Calculated properties

With r2SCAN+rVV10 with HSE06 band edges, we obtain for v$_\text{Ga}$ in monoclinic InGa$_2$As$_3$ in #9 (site 4a at 0.5 0.25 -0.0) a (3-/1+) CTL above the VBM of 0.60 eV and a (3-/1+) CTL below the CBM of 0.41 eV. Calculations on Y2PdAu3Ga4 in P-4m2 with DFT-r2SCAN yield a hyperbolic bandwidth of 0.00 eV and a mean interband ε″ (800–2500 nm) of 30. With DFT-HSE06, we obtain for triclinic C$_{12}$H$_{22}$Se$_2$Si$_2$ in #2 a calculated band gap E$_g$ of 4.5 eV. Calculations on MgCdPt4Ga2 in Cmmm with HSE03 yield a near-Fermi-level density of states (DOS, window half-width ≈ 0.2 eV) of 0.208 states/eV per atom. With a hydrogen-like model (on r2SCAN's band mass), we obtain for Ag$_\text{i}$ in wurtzite ZnO (remark: a hydrogen-like estimate) a donor depth below E$_c$ of 0.03 eV and an energy separation between the deepest defect level and the nearest band edge of 0.03 eV. With sX-LDA, we obtain for monoclinic CuAgSc$_2$S$_3$Te in #8 a calculated min. direct gap of 1.918 eV. Calculations on GaAlB2N4 in R3m (-1% biaxial strain in the (0001) plane) with BLYP yield a mean atomic volume of 9 Å³ per atom. Calculations on trigonal Ra$_2$N in #164 with r2SCAN+D4 yield an exfoliation energy per unit area of 40.0 meV/Å² and an exfoliation energy per unit area without the van der Waals term of 35.0 meV/Å². With DFT-r2SCAN, we obtain for SrCoN3 in C2/m a maximum phonon wavenumber of 1941 1/cm, a mean phonon frequency of 409 1/cm, a θ$_D$ (from mean phonon frequency) of 785 K, a largest phonon band gap of 1055 1/cm, a zero-point energy correction of 76.1 meV/atom and a specific heat c$_v$ at 298 K of 0.498 J g⁻¹ K⁻¹. Calculations on rhombohedral CaCd$_2$NpO$_6$ in #146 with r2SCAN shifted to the HSE06 gap yield a real part of the refractive index at 589 nm with the electric field perpendicular to c of 2.10 and an index of refraction along c at a wavelength of 589 nm of 2.06. Calculations on CsTmCdTe3 in Cmcm with r2SCAN0 yield a formation energy from the elements of -1.4 eV atom⁻¹. Calculations on a neutral Sb-on-Ni antisite (5-fold site) in Sr2PtNi3Sb4 in P-4m2 (30-atom cell) with PBEsol+DMFT yield a largest persistent d-electron local moment in the paramagnet of 0.171 μ_B and a maximum short-time (τ = 0) d-shell moment of 0.990 μ_B. Calculations on PtAu2 in P-3m1 with DFT-r2SCAN yield a DOS(E$_F$) (with SOC) of 0.42 per eV per atom. With DFT-r2SCAN, we obtain for monoclinic LaAu$_3$Si$_2$ in #12 a plasma energy ħω_p of 3.55 eV, a root mean square (RMS) electron velocity on the Fermi surface of 5.28 ×10⁵ m/s, a product of resistivity and mean free path of 22.7 ×10⁻¹⁶ Ω m², a min. plasma freq. of 2.60 eV, a Drude plasma energy (maximum over directions) of 4.34 eV and a ρ × λ (best axis) of 16.1 ×10⁻¹⁶ Ω m². Calculations on orthorhombic Ni$_5$SnAs$_2$ in #71 with DFT-r2SCAN yield a mean atomic volume of 13 Å³ per atom. Calculations on tetragonal Ca$_5$Pd$_2$Ga in #140 with DFT-r2SCAN yield an absorptive part of the interband relative permittivity at 3 eV of 4.6 and an absorptive part of the interband relative permittivity at 5 eV of 4.0. Calculations on tetragonal CaMn$_4$Sn$_6$ in #121 with DFT-r2SCAN yield a Ca 3d projected DOS at the Fermi level (states/eV per Ca atom) of 0.25, a Mn 3d projected DOS at the Fermi level (states/eV per Mn atom) of 0.63, a Sn 5s projected DOS at the Fermi level (states/eV per Sn atom) of 0.047 and a Sn 5p projected DOS at the Fermi level (states/eV per Sn atom) of 0.26. Calculations on hexagonal NiB$_2$ in #194 with HSEsol yield a mean atomic volume of 8 Å³ per atom. With DFT-r2SCAN, we obtain for cubic Co$_3$MnSe$_4$ in #215 a 11 component of the elastic stiffness tensor in Voigt notation of 61.3 GPa, a 12 component of the elastic stiffness tensor in Voigt notation of 17.7 GPa and a 44 component of the elastic stiffness tensor in Voigt notation of 25.2 GPa. Calculations on monoclinic TaMo$_{10}$ in #12 with DFT-r2SCAN yield a hyperbolic bandwidth of 0.00 eV and a mean interband ε″ (800–2500 nm) of 28. With r2SCAN+rVV10, we obtain for Cu$_2$SnTe$_3$(010)/Ca$_2$Ta$_2$O$_7$(110) a smallest cross-interface atomic separation of 1.98 Å and an interface dipole potential step ΔV of 0.189 eV. Calculations on tetragonal Pt$_5$SnP in #123 with DFT-r2SCAN yield a NN Pt–P separation of 2.44 Å and a NN Pt–Sn separation of 2.80 Å. Calculations on Hf2O in P-3m1 with DFT-r2SCAN yield a crystal density of 13.62 g/cm3, an average nearest-neighbor distance of 2.298 Å, a cell length a of 3.197 Å, a c-axis length of 5.137 Å and a mean interatomic distance between hafnium and its 3 nearest neighbouring atoms of 2.298 Å. With DFT-r2SCAN, we obtain for hexagonal Pt$_2$Sn$_3$ in #194 a position of the reflectivity dip of 580 nm and a dip reflectivity R$_{dip}$ of 57 %. With DFT-PBEsol, we obtain for tetragonal Ir$_2$InGa in #123 a lowest optical-branch frequency at the BZ center (negative for an imaginary mode) of 66.96 1/cm. Calculations on monoclinic Sn$_3$O$_4$ in #14 (+3.6% biaxial strain in the (100) plane) with r2SCAN+rVV10 yield a mean atomic volume of 17 Å³ per atom. With DFT-r2SCAN, we obtain for monoclinic Ga$_3$Am(BO$_3$)$_4$ in #5 an electron effective mass along a direction 7° from [100] of 16 mₑ, a conduction-band effective mass at 7° from the normal to the (001) plane of 37 mₑ and a m$_e$*[010] of 40 mₑ. With rVV10, we obtain for monoclinic InGaI$_6$ in #5 a formation energy from the elements of -0.8 eV atom⁻¹. Calculations on tetragonal Ti$_6$RuRh in #139 with PET-OMat-S (machine-learned potential) yield a formation energy from the elements of -0.4 eV atom⁻¹. Calculations on rhombohedral Cr$_2$PdC in #160 with DFT-r2SCAN yield a 11 component of the elastic stiffness tensor in Voigt notation of 249 GPa, a 12 component of the elastic stiffness tensor in Voigt notation of 97.7 GPa, a 13 component of the elastic stiffness tensor in Voigt notation of 107 GPa, a 33 component of the elastic stiffness tensor in Voigt notation of 278 GPa, a 44 component of the elastic stiffness tensor in Voigt notation of 43.4 GPa and a 14 component of the elastic stiffness tensor in Voigt notation of -0.8 GPa. With DFT-HSE06, we obtain for Ba3Ta2O7 in Cmmm a calculated band gap E$_g$ of 0.0 eV. Calculations on monoclinic Sn$_3$Hg$_3$Se$_2$Te$_4$ in #8 with rev-vdW-DF2 yield a near-Fermi-level density of states (DOS, window half-width ≈ 0.4 eV) of 0.401 states/eV per atom.